Calculated properties

We ran PBEsol on Fe₆Co₆NiPt [#38] and found that its unit cell volume (Z = 2) is 312.3 Å³ and its volume per atom is 11.15 Å³. We ran HISS on Ca₂Au₂SeTeF₂ [#99] and found that its unit cell volume (8 atoms) is 156.0 Å³ and its volume per atom is 19.50 Å³. We ran PBEsol on InGa₂AlN₂P₂ [#1] (remark: doubtful: it relaxed to a cell whose proportions differ from the given one's by over 8%) and found that its unit cell volume is 259.2 Å³ and its number of formula units Z is 2. We ran r2SCAN on Pd6AuBi [P4/mmm] and found that its unit cell volume (8 atoms) is 130.6 Å³.